DFT results

[r2SCAN+U] Ag7NiF12 [R-3]: bulk modulus = 23 GPa
[DFT (r2SCAN)] Sc2MgAu [P4/mmm]: bulk modulus = 82 GPa